DFT results

compound	space group	method	result
Ta4AuSiC2	P-6m2	DFT (PBEsol)	cell volume V 112.3 Å³; number of formula units Z 1; volume per atom 14.04 Å³
CuPt-type PdAg	-	hybrid DFT (HSE06)	cell volume V (hexagonal axes) 98.20 Å³; number of atoms in the cell 6
Ba2AuN	R3m	DFT (r2SCAN)	cell volume V (hexagonal axes) 337.5 Å³; number of formula units Z 3
Tl2CuCdCl6	I4/m	r2SCAN+rVV10	cell volume V (20 atoms) 496.8 Å³; volume per atom 24.84 Å³
Sr2Mg2Au2SiGe3	C2	HSE12+SOC	cell volume V 425.5 Å³; number of formula units Z 2
spodumene (LiAlSi2O6)	-	DFT (r2SCAN)	cell volume V 389.6 Å³; number of atoms in the cell 40
V3In	Pm-3n	PET-OMAD-S (machine-learned potential)	cell volume V (8 atoms) 118.1 Å³
antifluorite lithium oxide	-	PET-OMat-S (machine-learned potential)	cell volume V 99.02 Å³; number of atoms in the cell 12
V4Co2Ni3Si3	Amm2	DFT (r2SCAN)	cell volume V (24 atoms) 279.4 Å³
Ga4TeSe2S	P3m1	PBE+D3(BJ)	cell volume V (8 atoms) 200.5 Å³
MgZr2N3	Immm	DFT (r2SCAN)	cell volume V 138.8 Å³; number of atoms in the cell 12
YNbO4	P2/c	DFT (PBEsol)	cell volume V 144.3 Å³; number of atoms in the cell 12; volume per atom 12.02 Å³
LiBa4CuO4(CO3)2	I-42m	DFT (r2SCAN)	cell volume V (Z = 2) 506.5 Å³
In2GaAlO6	Cm	DFT (PBEsol)	cell volume V 224.5 Å³; number of formula units Z 2
Li5CoIr3	P-62m	DFT (r2SCAN)	cell volume V (Z = 1) 106.6 Å³; volume per atom 11.85 Å³
ZrCuSiAs-type LaZnAsO	-	r2SCAN+rVV10	cell volume V 150.0 Å³; number of atoms in the cell 8
cubic CsPbCl3	Pm-3m	DFT (PBEsol)	cell volume V 177.1 Å³; number of atoms in the cell 5; volume per atom 35.41 Å³
RbHBrCl	Cm	r2SCAN+rVV10	cell volume V 257.0 Å³; number of atoms in the cell 8
CaCdO2	R-3m	DFT (PBEsol)	cell volume V (hexagonal axes) 158.3 Å³; number of atoms in the cell 12
TaRuCoGa	F-43m	DFT (PBEsol)	cell volume V 218.7 Å³; number of formula units Z 4
ScGaN2	Imma	DFT (PBEsol)	cell volume V 331.3 Å³; number of formula units Z 8
NiPdIn4	P4/mmm	hybrid DFT (HSE06)	cell volume V 124.1 Å³; number of formula units Z 1
K2Pb2S3	I2_13	r2SCAN+rVV10	cell volume V 835.5 Å³; number of atoms in the cell 28
SiC (silicon carbide)	P3m1	DFT (PBEsol)	cell volume V (Z = 3) 62.32 Å³